Formula	Space group	Method	High-frequency dielectric constant ε_∞ (r2SCAN)	expt.
alpha-molybdic oxide	-	r2SCAN	4.96	electronic permittivity 5 (300 K, average over directions)
BaSrHfZrO6	F-43m	r2SCAN	4.27	-
Ti2TaO2N3	Cmcm	r2SCAN	8.65	-
Ga2TeSe2	I4_1md	r2SCAN	6.44	-
AgZn2GaS4	I-4	r2SCAN	5.87	-
MoS4 (molybdenum tetrasulfide)	P1	r2SCAN	7.15	-
Tl2TiO3	Pnma	r2SCAN	5.12	-
PdO2	Fd-3m	r2SCAN	7.92	-
SrHfSe3 (strontium hafnium selenide)	Cmcm	r2SCAN	8.30	-
rock-salt LiBr	Fm-3m	r2SCAN	3.25	electronic permittivity 3.22 (square of refractive index)